DFT (LDA) run on Ti3InN4 in Pm-3m finished: unit cell volume = 79.94 Å³, number of formula units Z = 1
SevenNet-l3i5 (machine-learned potential) run on Mn-Fe-Ni compound Mn4FeNi3 in Pmmm, orthorhombic finished: unit cell volume (8 atoms) = 97.33 Å³, volume per atom = 12.17 Å³
DFT-r2SCAN run on KNa2MgH5 in Immm finished: unit cell volume = 250.2 Å³, number of formula units Z = 2
SevenNet-0 (machine-learned potential) run on InNbO4 in P21/c finished: unit cell volume = 140.5 Å³, number of formula units Z = 2
DFT (LDA) run on AgAlS2 in C2/c finished: unit cell volume = 306.0 Å³, number of formula units Z = 4, volume per atom = 19.13 Å³
DFT-PBEsol run on Cu-Ni-Al compound CuNiAl2 in Fm-3m, cubic finished: unit cell volume = 195.9 Å³, number of formula units Z = 4, volume per atom = 12.25 Å³
MACE-MPA-0 (machine-learned potential) run on barium gold gallium silicide (BaAu2GaSi) in P4/nmm, tetragonal finished: unit cell volume = 227.6 Å³, number of formula units Z = 2
DFT-HSE06 run on K3Na(S2O3)2 in P-3m1, trigonal finished: unit cell volume (14 atoms) = 284.9 Å³
PET-OMat-S (machine-learned potential) run on titanium aluminum phosphide (Ti6Al2P) in P-62m, hexagonal finished: unit cell volume = 147.2 Å³, number of atoms in the cell = 9
BEEF-vdW run on ZrCu4Al8 in I4/mmm finished: unit cell volume = 388.2 Å³, number of atoms in the cell = 26, volume per atom = 14.93 Å³
DFT-PBEsol run on BaSrTi2O6 in P4/mmm finished: unit cell volume (10 atoms) = 121.9 Å³, volume per atom = 12.19 Å³
DFT-r2SCAN run on calcium gold phosphide (CaAuP) in P63/mmc, hexagonal finished: unit cell volume = 124.8 Å³, number of atoms in the cell = 6
DFT-PBEsol run on Sr2Bi2O2Se3 in C2/m, monoclinic finished: unit cell volume = 432.3 Å³, number of formula units Z = 2, volume per atom = 24.02 Å³
SevenNet-l3i5 (machine-learned potential) run on Ba2SeS2 in Cmc21 finished: unit cell volume (Z = 4) = 623.2 Å³, volume per atom = 31.16 Å³
DFT-r2SCAN run on zirconium titanium silicide (Zr3Ti2Si3) in P63/mcm, hexagonal finished: unit cell volume = 280.3 Å³, number of atoms in the cell = 16
DFT (LDA) run on NaBr2F in P4/mmm, tetragonal finished: unit cell volume (Z = 1) = 87.10 Å³, volume per atom = 21.77 Å³